First-principles data

When InMn4GeC2 (#187) is calculated with DFT (r2SCAN), the mean Bader basin volume V_Bader of Mn is 9.9 Å^3, the mean Bader basin volume V_Bader of In is 20.4 Å^3, the mean Bader basin volume V_Bader of Ge is 16.9 Å^3 and the mean Bader basin volume V_Bader of C is 10.1 Å^3. We ran hybrid DFT (HSE06) on C8H6BrIN2O3 (P-1) and found that its computed lowest direct bandgap is 2.82 eV, its computed Eg^SOC is 2.80 eV and its computed minimum vertical band gap in the presence of SOC is 2.80 eV. When the (01-12) facet of Tl2Nb6VCl18 (thallium niobium vanadium chloride) (#148) (Tl-terminated, with Cl beneath) is calculated with r2SCAN+U, the sphere-integrated magnetisation of the outermost vanadium atoms is 2.48 Bohr magnetons. When the AlN(000-1)/Ta3Au interface is calculated with r2SCAN with HSE06 band edges (remark: this method failed its lab check), the barrier height ΦBn is 1.87 eV and the barrier height ΦBp is 3.74 eV. When PdSe2 on WS2 is calculated with r2SCAN+rVV10 with HSE06 band edges, the band offset CBM(PdSe2) − CBM(WS2) is 0.0623 eV. We ran DFT (r2SCAN) on ErMnGe (erbium manganese germanide) (#62) and found that its L* value is 72, its redness (a*) is -1, its b* is -3 and its CIELAB chroma is 4. When Co8Ru4W2MoNb (#107) (pressurized to 2.5 GPa) is calculated with DFT (PBEsol), the density of states within about 0.4 eV of the Fermi energy is 0.883 states/eV per atom. We ran MACE-MPA-0 (machine-learned potential) on Mg2Zn2SeTe3 (P-4m2) and found that its bulk modulus is 42 GPa. When W on V's site in VO(PO4) (P4/n) is calculated with hybrid DFT (HSE06) (remark: further charges may be stable), the transition level ε(+1/0) measured from the VBM is 1.72 eV and the transition level ε(+1/0) measured down from the CBM is 1.39 eV. When ZnBa2Si2O7 (#15) is calculated with hybrid DFT (HSE06), the computed Eg is 5.89 eV. When MgMn3Te6 (magnesium manganese telluride) (#163) is calculated with DFT (r2SCAN), the maximum atomic magnetic moment μ_max is 4.11 Bohr magnetons, the saturation magnetization is 0.47 T, the absolute value of the spin polarization at EF is 92 % and the min(E_non-FM) − EFM is 54 meV per magnetic atom. We ran r2SCAN+rVV10 on Ag2SiTe3 (#44) and found that its density is 5.79 g cm⁻³, its E_compound − E_competing phases is 40 meV/atom, its cohesive energy per atom is 3.16 eV atom⁻¹ and its DOS at the Fermi level is 0.12 per eV per atom. We ran r2SCAN+D3(BJ) on P2OS2 (#36) (at the lattice parameters of As2OS2) (remark: without LO-TO splitting) and found that its highest optical phonon frequency at Γ is 1161 1/cm. We ran r2SCAN+rVV10 with HSE06 band edges on P4mm PbTiO3(100) on F-43m InSb(110) and found that its band offset VBM(PbTiO3) − VBM(InSb) is -1.79 eV and its band offset CBM(PbTiO3) − CBM(InSb) is 0.98 eV. We ran DFT (r2SCAN) on the (0001) facet of Tb3Mn3Ga2Si (terbium manganese gallium silicide) (#189) (Tb3Si-terminated, with Mn3Ga2 beneath and, on the other side, Mn3Ga2-terminated, with Tb3Si beneath) and found that its avg. surface energy γs is 1.53 J m-2 and its mean tensile surface stress averaged over in-plane directions is 0.7 N/m. We ran DFT (r2SCAN) on the (111) facet of intermetallic Ir2VSn (#139) and found that its E_surf is 1.91 J m-2. We ran r2SCAN+rVV10 on Y6RhTe5 (yttrium rhodium telluride) (#12) and found that its stiffness coefficient c44 is 40.9 GPa, its stiffness coefficient c55 is 38.9 GPa, its stiffness coefficient c66 is 32.3 GPa and its stiffness coefficient c25 is 10.7 GPa. We ran DFT (r2SCAN) on Ti6CoBi2 (P-62m) and found that its 3d-projected local density of states at the Fermi level per eV per titanium atom is 0.66, its 3d-projected local density of states at the Fermi level per eV per cobalt atom is 0.52, its 6s-projected local density of states at the Fermi level per eV per bismuth atom is 0.004 and its 6p-projected local density of states at the Fermi level per eV per bismuth atom is 0.043. When P-4m2 InGaP2(100) [zincblende (110)]/Fm-3m CaSe(100) is calculated with r2SCAN+rVV10, the work of separation (WoS) is 0.398 J m-2, the smallest cross-interface atomic separation is 2.98 Å and the interface dipole Δ is 0.871 eV. We ran r2SCAN+rVV10 on C16H16N2O3S (#2) and found that its formation energy relative to the convex hull is 210 meV/atom, its cohesive energy per atom is 4.96 eV atom⁻¹ and its density is 1.47 g cm⁻³. When a neutral copper-on-arsenic antisite (Cu_{As}) in CaCu6As2 (calcium copper arsenide) (#123) (36 atoms per supercell) is calculated with hybrid DFT (HSE06), the density of states within about 0.4 eV of the Fermi energy is 0.217 states/eV per atom. When TlErSnCl6 (thallium erbium tin chloride) (#149) is calculated with r2SCAN+rVV10, the formation enthalpy is -1.85 eV atom⁻¹. When BaSr3Cd2Sb4 (barium strontium cadmium antimonide) (#8) is calculated with DFT (PBEsol) (remark: doubtful), the εs is 18.4. We ran HSE06 + SOC on electrons in ScPS4 (P-1) and found that its maximum power factor per unit relaxation time (PF/τ) at 300 K is 8.6 ×10¹⁰ W/(m K² s), its maximum power factor per unit relaxation time (PF/τ) at 600 K is 16 ×10¹⁰ W/(m K² s) and its maximum power factor per unit relaxation time (PF/τ) at 900 K is 22 ×10¹⁰ W/(m K² s). When intermetallic SrLaSn (#194) is calculated with DFT (r2SCAN), the reflectance (λ = 450 nm) is 46 %, the reflectance (λ = 550 nm) is 50 %, the reflectance (λ = 633 nm) is 48 % and the reflectance (λ = 650 nm) is 47 %. When ZrSi2O6 (C2/c) is calculated with GW (G0W0@r2SCAN), the computed Eg is 8.28 eV. We ran DFT (PBEsol) on intermetallic Co2Rh4Be3Al2 (#139) and found that its bulk modulus is 210 GPa. When Ni3AuP8 (R-3) is calculated with DFT (r2SCAN), the stiffness coefficient c15 is -2.6 GPa. When intermetallic RuPt2Zn (#119) is calculated with DFT (PBEsol), the bulk modulus is 254 GPa. We ran DFT (r2SCAN) on Co2NiGa3 (P4/mmm) and found that its net magnetic moment μ is 0.00 μB per atom. We ran r2SCAN+rVV10 on Ca2Cs3At2Cl5 (#139) and found that its calcium electric field gradient (Vzz) is 0.28 ×10²¹ V/m², its calcium electric field gradient (EFG) asymmetry parameter is 0.00, its size of the Ca NMR quadrupolar coupling CQ is 0.280 MHz, its highest Ca NQR frequency is 0.060 MHz, its astatine electric field gradient (Vzz) is 17.6 ×10²¹ V/m² and its astatine electric field gradient (EFG) asymmetry parameter is 0.00. We ran DFT (r2SCAN) on Na5Co2S5 (sodium cobalt sulfide) (#107) and found that its normalized volume derivative of the magnetic moment, (V/M)(dM/dV) is 0.50 and its B is 31.7 GPa.